Simulation summary

LaNiH$_3$ in Cmcm, no. 63 by r2SCAN => cell volume (20 atoms) 223.4 Å³, volume per atom 11.17 Å³
FrTlCl$_3$ in Fm$\bar{3}$m, no. 225 by r2SCAN => cell volume (40 atoms) 1409 Å³
LaIn3 in Pm-3m by PBE => cell volume 110.4 Å³, number of atoms in the cell 4, volume per atom 27.60 Å³
YTaIr$_2$Sb$_2$ in Pmn2$_1$, no. 31 by PET-MAD-S 1.6 (machine-learned potential) => cell volume 259.7 Å³, number of atoms in the cell 12
FeCuB$_8$ in C2/m, no. 12 by PBE => cell volume 158.4 Å³, number of atoms in the cell 20
Ti$_3$HfC$_3$N in Amm2, no. 38 by r2SCAN => cell volume (Z = 2) 169.4 Å³
H$_4$CuO$_2$Br$_2$ in C2/m, no. 12 by SevenNet-0 (machine-learned potential) (remark: not the ground state) => cell volume 287.0 Å³, number of formula units Z 2
YPdAuSi$_2$ in I$\bar{4}$m2, no. 119 by r2SCAN => cell volume 175.8 Å³, number of atoms in the cell 10
NaCoTiO4 in Pmmn by r2SCAN => cell volume 318.1 Å³, number of atoms in the cell 28, volume per atom 11.36 Å³
Al$_3$InN$_4$ in P$\bar{4}$3m, no. 215 by PET-OMat-S (machine-learned potential) => cell volume (8 atoms) 94.76 Å³, volume per atom 11.85 Å³
Au3Ni2In in P-6m2 by PET-OMat-S (machine-learned potential) => cell volume (6 atoms) 98.07 Å³
Ti$_2$MoCu in P4/mmm, no. 123 by PET-OMat-S (machine-learned potential) => cell volume 61.08 Å³, number of atoms in the cell 4
LaPt$_3$B in P4mm, no. 99 by r2SCAN => cell volume 83.85 Å³, number of atoms in the cell 5, volume per atom 16.77 Å³
ScCo$_3$B$_2$ in P6/mmm, no. 191 by r2SCAN => cell volume 60.54 Å³, number of atoms in the cell 6, volume per atom 10.09 Å³
Ba$_3$OTe$_2$ in Pnma, no. 62 by r²SCAN+rVV10 => cell volume 871.9 Å³, number of formula units Z 4
α-bismuth triborate by r²SCAN+D4 => cell volume (Z = 2) 219.8 Å³